Computed values

Calculations on USc2O6 in P-31m with r²SCAN yield a density ρ of 6.26 g/cc, an energy relative to the most stable decomposition products of 64 meV/atom and a cohesive energy per atom of 6.95 eV/atom.
Calculations on Co3Sr3O8 in P-3 with r²SCAN+U yield a density ρ of 4.98 g/cc.
With PBEsol, we obtain for Ni6Be5Si4 in P-3m1 a density ρ of 5.28 g/cc and a DOS at E_F of 0.25 per eV per atom.
With r²SCAN, we obtain for Al8Fe4Mn in I4/mmm a density ρ of 5.04 g/cc, an energy relative to the most stable decomposition products of 72 meV/atom, a cohesive energy per atom of 4.08 eV/atom and a DOS at E_F of 0.44 per eV per atom.
With r²SCAN, we obtain for Ge2C in P4_2/ncm a density ρ of 5.49 g/cc, an energy relative to the most stable decomposition products of 399 meV/atom and a cohesive energy per atom of 4.73 eV/atom.
Calculations on Tc2MnSrO6 in Imm2 with r²SCAN+U yield a density ρ of 6.17 g/cc and an energy relative to the most stable decomposition products of 56 meV/atom.
Calculations on SnGaCuS4 in I-4 with r²SCAN yield a density ρ of 4.13 g/cc and an energy relative to the most stable decomposition products of 33 meV/atom.
With r²SCAN, we obtain for zinc(II) sulfide in I-43d a density ρ of 4.26 g/cc, an energy relative to the most stable decomposition products of 170 meV/atom and a cohesive energy per atom of 3.02 eV/atom. When ZnS (hexagonal, P63mc) is measured, the density is 3980 kg/m³ (298 K). When ZnS (phase not stated) is measured, the cohesive energy is 143.4 kcal/mol.
Calculations on KCrCl3 in P21/c with r²SCAN+U+rVV10 yield a density ρ of 2.74 g/cc and an energy relative to the most stable decomposition products of -30 meV/atom.
With r²SCAN+rVV10, we obtain for Zn3Se3·8H2O in P21 a density ρ of 3.20 g/cc, an energy relative to the most stable decomposition products of 40 meV/atom and a cohesive energy per atom of 3.42 eV/atom.
With r²SCAN, we obtain for Cs2NiAs2 in P4/mmm a density ρ of 4.40 g/cc, an energy relative to the most stable decomposition products of 119 meV/atom, a cohesive energy per atom of 2.78 eV/atom and a DOS at E_F of 0.01 per eV per atom.
Calculations on TiSrF5 in P2_12_12_1 with r²SCAN yield a density ρ of 3.98 g/cc, an energy relative to the most stable decomposition products of 30 meV/atom and a cohesive energy per atom of 5.44 eV/atom.
With r²SCAN, we obtain for magnesium hafnate in R3c a density ρ of 7.33 g/cc, an energy relative to the most stable decomposition products of 32 meV/atom and a cohesive energy per atom of 6.76 eV/atom.
Calculations on WNiPt in Imm2 with r²SCAN yield a density ρ of 17.63 g/cc, an energy relative to the most stable decomposition products of 8 meV/atom, a cohesive energy per atom of 6.31 eV/atom and a DOS at E_F of 0.54 per eV per atom.
With r²SCAN, we obtain for Ti3Ru2Rh2Sn4 in R-3m a density ρ of 8.21 g/cc, a cohesive energy per atom of 5.11 eV/atom and a DOS at E_F of 0.70 per eV per atom.
With r²SCAN, we obtain for InCo4Mn2Sb in P4/mmm a density ρ of 9.16 g/cc and a DOS at E_F of 0.43 per eV per atom.
With PBE, we obtain for ZnCsP in P6_3/mmc a density ρ of 4.37 g/cc and a cohesive energy per atom of 2.18 eV/atom.
Calculations on Cu2Ge2O7 in C2/m with r²SCAN yield a density ρ of 5.15 g/cc and a cohesive energy per atom of 4.32 eV/atom.
With r²SCAN+rVV10, we obtain for RuY2LiI2 in P-3m1 a density ρ of 5.57 g/cc, an energy relative to the most stable decomposition products of 95 meV/atom, a cohesive energy per atom of 4.21 eV/atom and a DOS at E_F of 0.39 per eV per atom.
With r²SCAN+rVV10, we obtain for TaPO2N2 in Cc a density ρ of 8.18 g/cc, an energy relative to the most stable decomposition products of 171 meV/atom and a cohesive energy per atom of 6.19 eV/atom.
With r²SCAN, we obtain for Li2MnSn in P4/nmm a density ρ of 4.49 g/cc and a cohesive energy per atom of 2.76 eV/atom.
With r²SCAN+rVV10, we obtain for molybdenum triselenide in P2_1/m a density ρ of 6.35 g/cc, an energy relative to the most stable decomposition products of 253 meV/atom, a cohesive energy per atom of 3.84 eV/atom and a DOS at E_F of 0.39 per eV per atom.
Calculations on Hf2BTe in P63/mmc with r²SCAN yield a density ρ of 11.00 g/cc, an energy relative to the most stable decomposition products of -27 meV/atom, a cohesive energy per atom of 6.16 eV/atom and a DOS at E_F of 0.47 per eV per atom.
With r²SCAN, we obtain for NaYTe2O6 in P2_1/c a density ρ of 5.03 g/cc, an energy relative to the most stable decomposition products of 24 meV/atom and a cohesive energy per atom of 4.66 eV/atom.